Crystal & Space group & System & Theory & Remark & Result \\
\hline
Sr3In4 & Immm, no. 71 & - & optB88-vdW & - & DOS within ~0.2 eV of EF 0.519 states/eV per atom \\
WC-type NbN & P-6m2 & +2.4% shear strain between [11-20] and [0001] & PBEsol & - & DOS within ~0.2 eV of EF 0.127 states/eV per atom; strain energy 4.477 meV atom⁻¹; tangential stress 5.602 GPa \\
NbSi3C2Ge2 & P-4m2, no. 115 & - & MS2 & doubtful & DOS within ~0.2 eV of EF 0.340 states/eV per atom \\
In2Al2NAs3 & Pmm2, no. 25 & uniaxial strain ε = -2% along [001] & r2SCAN & - & DOS within ~0.2 eV of EF 0.020 states/eV per atom; strain energy 1.700 meV atom⁻¹; tension-positive uniaxial stress -1.186 GPa \\
Ca2MgNi2 & Immm & - & HSE06 & - & DOS within ~0.2 eV of EF 0.359 states/eV per atom \\
PtPd3Ni2Si3 & Amm2 & - & revTPSS & - & DOS within ~0.2 eV of EF 0.239 states/eV per atom \\
Sc2TiN2 & Immm, no. 71 & same cell size and shape as Sc2ZrN2 & PBEsol & - & DOS within ~0.2 eV of EF 0.637 states/eV per atom; direction-averaged Drude plasma frequency 3.752 eV; (ρλ)_avg over directions 12.81 10⁻¹⁶ Ω m² \\
ZrNbSe4 & I-4m2, no. 119 & uniaxial strain ε = -1% along [001] & TASK & - & DOS within ~0.2 eV of EF 0.368 states/eV per atom \\
Sr3MgO & Pm-3m, no. 221 & - & PBEsol & doubtful & DOS within ~0.2 eV of EF 0.780 states/eV per atom \\
HfPtNiZn & F-43m & +1% biaxial strain in the (111) plane & HSE12+SOC & - & DOS within ~0.2 eV of EF 0.415 states/eV per atom; average vF 6.655 10⁵ m/s; strain energy 2.596 meV atom⁻¹; direction-averaged in-plane stress σip (positive for tension) 2.725 GPa \\
Ni2AgCuIn2 & P3m1, no. 156 & -3% (11-20) biaxial strain, out-of-plane dimension fixed & LDA & - & DOS within ~0.2 eV of EF 0.428 states/eV per atom; strain energy 29.09 meV atom⁻¹; direction-averaged in-plane stress σip (positive for tension) -11.89 GPa \\
BaAuSn3 & I4mm, no. 107 & - & PBEsol & - & DOS within ~0.2 eV of EF 0.265 states/eV per atom \\